First-principles data

| crystal | symmetry | system | theory | remark | result |
|---|---|---|---|---|---|
| TaAlSi | P21/m | +0.75% biaxial strain in the (010) plane | CHGNet 0.3.0 (machine-learned potential) | - | volume 15.7 A^3/atom |
| Mo3Y2O12 | P-421m, No. 113 | point defect C_O, 4e site at (0.37, 0.87, 0.69), most favorable growth conditions for the defect | r²SCAN with HSE06 band edges | further charges may be stable | formation energy E_f of the defect with charge +3 for a Fermi level at the top of the valence band -2.55 eV; formation energy E_f of the defect with charge +2 for a Fermi level at the top of the valence band -0.46 eV; formation energy E_f of the defect with charge +1 for a Fermi level at the top of the valence band 2.29 eV; formation energy E_f of the defect with charge 0 for a Fermi level at the top of the valence band 5.96 eV; formation energy E_f of the defect with charge -1 for a Fermi level at the top of the valence band 9.01 eV; formation energy E_f of the defect with charge -2 for a Fermi level at the top of the valence band 13.29 eV |
| CoCuSn8 | C222 | on the lattice of CuPtSn8 | PBEsol | - | DOS within ~0.2 eV of EF 0.400 states/eV per atom |
| ZnAu2Cu | I-4m2, No. 119 | - | r2SCAN | - | bare intraband plasma frequency ħω_p 8.37 eV; minimum principal-axis bare plasma energy ħω_p,min 8.03 eV; plasmonic FOM (−Re ε/Im ε) at 633 nm 2.9; solar energy absorption of an opaque layer 21 %; luminous transmittance T_lum for a 10 nm thin film 49 %; width of the energy range where the principal components of Re ε differ in sign 0.00 eV |
| NiCuBi2 | P-3m1 | - | HISS | - | wavenumber of the lowest-lying optical phonon at the Brillouin zone centre (negative if imaginary) 75.24 cm⁻¹ |
| NpYGe2O8 | I-4m2, No. 119 | - | r2SCAN | - | magnetization M 0.17 μB per atom |
| Sn2Pd2Sc | Pmmn, No. 59 | - | r2SCAN | - | real part of the dielectric function at 633 nm 1.8; imaginary part of the relative permittivity at 633 nm 19 |
| Cu2GeTe3 | Imm2, No. 44 | - | r²SCAN+rVV10 | - | rate of change of the top mode's frequency with pressure 5.3 cm-1/GPa; −∂ln ν/∂ln V for the topmost phonon mode 1.40; lowest Grüneisen parameter among modes from 50 cm-1 upward -0.7; incompressibility 59 GPa |